First-principles data

[DFT (r2SCAN)] Hf3Ru2Zn (P4/mmm), 99Ru Mössbauer spectrum: Ru IS vs. Ru metal = -0.04 mm/s, electric quadrupole interaction parameter eQV_zz for ruthenium = -0.07 mm/s, ruthenium electric field gradient (V_zz) = -0.85 ×10²¹ V/m², EFG asymmetry parameter η at the Ru site = 0.00
[HSE06 with spin–orbit coupling] orthorhombic BaRu₂Ge₂ (Fddd), holes in the valence band: thermopower S with 1e+18 carriers/cm³ at 900 K = 29 μV K⁻¹, thermopower S with 1e+19 carriers/cm³ at 900 K = 29 μV K⁻¹, thermopower S with 1e+20 carriers/cm³ at 900 K = 36 μV K⁻¹, thermopower S with 1e+21 carriers/cm³ at 900 K = 65 μV K⁻¹
[SG4] NiCu7 (I4/mmm): frequency of the lowest Γ-point optical mode (negative values denote imaginary frequencies) = 134.4 cm-1
[DFT (PBEsol)] wurtzite-derived ZnSiN₂, sheared by +5.4% between the [001] and [100] axes: frequency of the lowest Γ-point optical mode (negative values denote imaginary frequencies) = 140.3 cm-1, relative permittivity ε_r (electronic contribution, averaged over directions) = 5.222, long-wavelength refractive index n_∞ averaged over polarisation directions = 2.285 [experimental value: ZnSiN2 (Pna21): refractive index = 2.205 (film, at 676.4 nm, along c, TE max guided mode, assumed to be n_z)]
[r2SCAN+U] FeSiO₃ orthopyroxene: Néel temperature = 23 K, magnetic transition temperature (MFA) = 50 K, Weiss temperature = 34 K, magnon bandwidth W = 12 meV, speed of the fastest magnons = 0.67 km/s, magnon velocity (minimum) = 0.45 km/s [experimental value: Néel temperature = 38 K (orthopyroxene), Curie-Weiss temperature = 27.4 K (orthoferrosilite)]
[SevenNet-l3i5 (machine-learned potential)] InBiO4 (Cmmm), +1.5% biaxial strain in the (001) plane, other dimensions held (remark: without LO-TO splitting): highest phonon wavenumber at q = 0 (without LO–TO splitting) = 575 cm-1
[r2SCAN with HSE06 band edges] tetragonal MgAl₂SiN₄ (I-42m), Li_Mg defect (remark: further charges may be stable): (-/0) level relative to the valence band maximum = 1.39 eV, (-/0) level's depth below the conduction band minimum = 3.10 eV
[HSE06 with spin–orbit coupling] monoclinic Sr₂Zn₃(PO₄)₂(TeO₃)₂ (P2₁/c), holes in the valence band (remark: The holes are so heavy that they may hop rather than move in bands, which the calculation assumes): thermopower S with 1e+18 carriers/cm³ at room temperature = 753 μV K⁻¹, thermopower S with 1e+19 carriers/cm³ at room temperature = 555 μV K⁻¹, thermopower S with 1e+20 carriers/cm³ at room temperature = 356 μV K⁻¹, thermopower S with 1e+21 carriers/cm³ at room temperature = 152 μV K⁻¹
[vdW-DF-C09] trigonal Mn₂Rh₃Bi (P-3m1): heat of formation = 0.01 eV atom⁻¹
[DFT (r2SCAN)] zircon-type LuVO₄ (I4₁/amd), Vac_O⁰ defect, O-rich growth conditions: formation energy before relaxation = 5.94 eV, ΔM_net = 0.0 μB
[LC-ωPBE] NbCl3I (C2/m), Se substituting for Cl (2-fold site), 1 in 18: computed highest occupied to lowest unoccupied eigenvalue gap = 5.878 eV, net magnetic moment of the simulation cell (spin only) = 1 μB, largest atomic spin magnetic moment = 0.702 μB
[DFT (r2SCAN)] ZnAl2SiN4 (I-42m), on the lattice of ZnAl2GeN4: mean NN distance = 1.849 Å, average distance from the Si site to its 4 nearest neighbors = 1.775 Å
[DFT (r2SCAN)] rhombohedral IrPt₃Sb₈ (R-3): imaginary part of the dielectric constant due to interband transitions at 3 eV = 23, imaginary part of the dielectric constant due to interband transitions at 5 eV = 9.3
[DFT (r2SCAN)] tetragonal YCu₄Zn₈ (I4/mmm): imaginary part of the dielectric constant due to interband transitions at 3 eV = 12, imaginary part of the dielectric constant due to interband transitions at 5 eV = 6.3
[DFT-LDA] cubic CrNb (Pm-3m), same cell size and shape as TiNb: mean density of states in a window of roughly ±0.2 eV centred on E_F = 1.087 states/eV per atom, mean Fermi speed = 4.567 10⁵ m/s, largest atomic spin magnetic moment = 0.000 μB
[DFT (r2SCAN)] spinel Sn₃N₄, electron self-trapping (remark: no self-trapped carrier was found): polaron stabilization energy = 0.00 eV
[DFT (r2SCAN)] α-WO₃ (P4/ncc): cohesive energy per atom with spin-orbit coupling (SOC) = 6.32 eV atom⁻¹ [experimental value: WO3 (P21/c): cohesive energy = 2439.8 kJ/mol (enthalpy of atomisation at 298.15 K)]
[WC] V2Au3Zn (P4/mmm) (remark: not the ground state; doubtful): computed band gap E_g = 0.00 eV
[r2SCAN+rVV10] tetragonal YSi₂(101)/tetragonal NiF₂(100) junction (remark: this method failed a lab check: work of separation): work of separation = 2.00 J/m²
[hybrid DFT (HSE06)] monoclinic SbNO (Cc): density ρ = 4.037 g/cc, mean NN distance = 1.925 Å, cell length a = 8.023 Å, unit-cell parameter b = 7.856 Å, unit cell dimension c = 5.427 Å, cell angle beta (conventional cell) = 133.1 deg
[hybrid DFT (HSE06)] orthorhombic TlTiO(PO₄) (Pnna): computed band gap E_g = 3.58 eV
[DFT (r2SCAN)] rhombohedral CaIr(BO₃)₂ (R-3): elastic constant C11 = 278 GPa, elastic constant C12 = 127 GPa, elastic constant C13 = 99.9 GPa, elastic constant C33 = 147 GPa, elastic constant C44 = 51.5 GPa, elastic constant C14 = 22.2 GPa
[DFT (r2SCAN)] tetragonal CaZnSb₂ (I4/mmm): average volume per atom = 25.8 Å3/atom
[HISS] tetragonal CrCoPd₂ (P4/mmm) (remark: doubtful: it relaxed to a cell whose proportions differ from the given one's by over 8%): computed band gap E_g = 0.00 eV